Computed values

DFT-r2SCAN run on Li₂W₂O₇ (P1̄, triclinic), V_O⁰ center, 2i, frac. coords. 0.18 0.91 0.57, μ_O at the O-rich limit finished: formation energy before relaxation = 5.36 eV, change in total magnetic moment = 0.0 μB
r2SCAN+rVV10 run on monoclinic TaS3 (P21/m), neutral S vacancy, site 2e at 0.84 0.25 0.93, S-rich finished: formation energy before relaxation = 1.55 eV, change in total magnetic moment = 0.0 μB
DFT-r2SCAN run on Zr₃Te (I4̄, tetragonal), V_Te⁰ center, under tellurium-rich conditions finished: formation energy before relaxation = 4.43 eV, change in total magnetic moment = 0.0 μB
DFT-r2SCAN run on Ba₃B₆O₁₁F₂ (P2₁, monoclinic), V_F⁰ center, Wyckoff position 2a at (0.37, 0.93, 0.39), F-rich limit finished: formation energy before relaxation = 6.63 eV, change in total magnetic moment = 1 μB
DFT-r2SCAN run on YCu₄Al₈ (I4/mmm, tetragonal), V_Al⁰ center, 8j site at (0.28, 0.5, 0), Al-rich conditions finished: formation energy before relaxation = 0.85 eV, change in total magnetic moment = 0.0 μB
DFT-r2SCAN run on Nb₂AlC MAX phase (P6₃/mmc, hexagonal), V_C⁰ center, under carbon-rich conditions finished: formation energy before relaxation = 2.57 eV, change in total magnetic moment = 0.0 μB
DFT-r2SCAN run on RbBe₂(BO₃)F₂ (R3̄c, rhombohedral), V_Rb⁰ center, under rubidium-rich conditions finished: formation energy before relaxation = 7.29 eV
DFT-r2SCAN run on Nb₇B₄C₄ (Immm, orthorhombic), V_Nb⁰ center, 4j site at (0.5, 0, 0.08), Nb-rich conditions finished: formation energy before relaxation = 4.76 eV, change in total magnetic moment = 0.0 μB
DFT-r2SCAN run on C15 ScAl2 (Fd-3m), neutral Sc vacancy, Sc-rich finished: formation energy before relaxation = 2.95 eV, change in total magnetic moment = 0.0 μB
DFT-r2SCAN run on Mn3CoAl4 (P4/mmm), neutral Mn vacancy, site 2g at 0 0 0.26, Mn-rich finished: formation energy before relaxation = 1.46 eV
DFT-r2SCAN run on ZrRhSn (P-62c), neutral Sn vacancy, Sn-rich (remark: ends as Rh on Sn's site beside a vacancy of Rh) finished: formation energy before relaxation = 3.19 eV, change in total magnetic moment = 0.0 μB
DFT-r2SCAN run on La₂₁Mn₈C₁₂Bi₇ (Fm3̄m, cubic), V_Bi⁰ center, 4b site (0.5, 0.5, 0.5), under Bi-rich conditions finished: formation energy before relaxation = 3.28 eV, change in total magnetic moment = 0.0 μB
DFT-r2SCAN run on Ti₄Cr₂Ge₅ (Ibam, orthorhombic), V_Ge⁰ center, 8j site at (0.1, 0.57, 0), Ge-rich conditions finished: formation energy before relaxation = 2.26 eV, change in total magnetic moment = 0.0 μB
DFT-r2SCAN run on Ti₅VC₆ (C2/m, monoclinic), Vac_Ti⁰ center, Wyckoff position 2a at (0, 0, 0), Ti-rich limit finished: formation energy before relaxation = 8.61 eV, change in total magnetic moment = 0.0 μB
DFT-r2SCAN run on Mn₂Ga₂Si (P3̄m1, trigonal), V_Mn⁰ center, under manganese-rich conditions finished: formation energy before relaxation = 0.93 eV
DFT-r2SCAN run on CuZnTi(PO4)3 (R3c), neutral Ti vacancy, Ti-rich finished: formation energy before relaxation = 17.79 eV